When tetragonal Sr2CuO2Br2 [I4/mmm] is calculated with r²SCAN+rVV10, the volume of the conventional unit cell is 271.9 Å³ and the number of formula units Z is 2.